Computed values

Crystal & Symmetry & Functional & Remark & Result \\
\hline
C2 Mg1 Sc2 & P3̄m1, trigonal & PBEsol & - & volume of the unit cell (Z = 1) 65.57 Å³ \\
As2 S2 Se1 & R3m, rhombohedral & rev-vdW-DF2 & - & cell volume V (hexagonal axes, Z = 3) 318.7 Å³; volume per atom 21.25 Å³ \\
As2 Ba3 P1 & P6̄2m, hexagonal & r²SCAN & - & volume of the conventional unit cell (12 atoms) 424.0 Å³ \\
Bi2 I2 Y3 & R3̄m, rhombohedral & r2SCAN+D4 & - & unit cell volume (hexagonal axes, Z = 3) 726.4 Å³ \\
Al4 La1 Mg1 & F4̄3m, cubic & OFR2 & - & conventional cell volume 490.0 Å³; number of formula units Z 4 \\
Ca2 S1 Sb2 Sr2 & I4/mmm, tetragonal & LDA & - & volume of the conventional unit cell (Z = 2) 431.5 Å³ \\
Mo3 N4 W1 & P2/m, monoclinic & PET-MAD-S 1.6 (machine-learned potential) & doubtful: the cells may differ in a second way, such as a distortion that only some of them made, so their differences needn't come from the stated change & unit cell volume (8 atoms) 79.87 Å³; volume per atom 9.983 Å³ \\
Cd1 Se1 Te3 Zn3 & Amm2, orthorhombic & Stillinger-Weber (force field) & - & unit cell volume (16 atoms) 451.7 Å³ \\
Cd1 Hg8 S10 Zn1 & C222, orthorhombic & Stillinger-Weber (force field) & - & unit-cell volume 982.2 Å³; number of formula units Z 2; volume per atom 24.56 Å³ \\
P1 S1 Se1 Zr2 & P2/m, monoclinic & LDA & - & unit cell volume 203.3 Å³; number of formula units Z 2; volume per atom 20.33 Å³ \\
Bi1 S1 Sc2 & Pmmn, orthorhombic & PET-OMAD-S (machine-learned potential) & - & unit-cell volume 174.2 Å³; number of formula units Z 2 \\
Al1 I1 Se1 & Pmn2₁, orthorhombic & r²SCAN & - & unit cell volume (6 atoms) 200.0 Å³; volume per atom 33.34 Å³ \\
L21 Pd₂ZrAl & - & r²SCAN & - & conventional cell volume 266.1 Å³; number of atoms in the cell 16 \\
L11 PdPt & - & r²SCAN & - & unit-cell volume (hexagonal axes, Z = 3) 90.36 Å³ \\
Rh1 Ru1 Zr4 & P4/mmm, tetragonal & revTPSS & - & unit cell volume 112.6 Å³; number of formula units Z 1 \\
Al3 Co1 Eu1 Mg1 & Pmma, orthorhombic & PBE+U & - & cell volume 231.8 Å³; number of formula units Z 2; volume per atom 19.32 Å³ \\
O3 Sn1 Zn1 & Amm2, orthorhombic & LDA & - & conventional cell volume (Z = 2) 158.6 Å³ \\
2H-WSe2 & P63/mmc & rev-vdW-DF2 & - & unit-cell volume 123.8 Å³; number of formula units Z 2 \\
O9 Pb3 Sn2 Zr1 & Amm2, orthorhombic & PBEsol & - & unit cell volume (30 atoms) 421.1 Å³ \\
In1 Pd3 & Fm3̄m, cubic & MS2 & - & unit-cell volume 252.1 Å³; number of formula units Z 4 \\
Bi3 K1 Ni3 Ti2 & Imm2, orthorhombic & r²SCAN & - & unit cell volume (Z = 2) 365.4 Å³ \\
PdSnF6 & R-3m & HSE06 & - & cell volume (hexagonal axes, 24 atoms) 320.0 Å³ \\
Al2 Co1 Pt2 Ti1 & Amm2, orthorhombic & EAM (force field) & doubtful: it relaxed to a cell whose proportions differ from the given one's by over 8% & unit cell volume 178.8 Å³; number of atoms in the cell 12; volume per atom 14.90 Å³ \\
Mn1 Se1 & Cmcm, orthorhombic & PBEsol & - & unit cell volume (Z = 4) 145.0 Å³; volume per atom 18.12 Å³ \\
Pt3Cd3In2 & Pmm2 & PBEsol & - & cell volume V (8 atoms) 143.7 Å³ \\
Li2Mn(SO4)2 & P21/c & r2SCAN+U & - & unit-cell volume (Z = 2) 314.9 Å³ \\
As2 Ba3 & I4̄2d, tetragonal & r2SCAN+rVV10 & - & conventional cell volume (80 atoms) 2970 Å³ \\
In1 Sn3 & Fm3̄m, cubic & PBEsol & - & volume of the unit cell 421.6 Å³; number of formula units Z 4; volume per atom 26.35 Å³ \\
Ce1 Hf3 O8 & P1̄, triclinic & HSE06 & - & unit cell volume (Z = 2) 293.3 Å³; volume per atom 12.22 Å³ \\
Au2 Ca1 Sb2 Sr1 & Cm, monoclinic & HSE06 & - & unit cell volume (12 atoms) 331.6 Å³; volume per atom 27.63 Å³ \\
B2 OsSi & - & PBE & - & cell volume V (2 atoms) 25.80 Å³ \\
Ge2 O6 Sr1 Zn1 & R3̄, rhombohedral & r2SCAN+D3(BJ)-ATM & - & conventional cell volume (hexagonal axes) 394.5 Å³; number of formula units Z 3 \\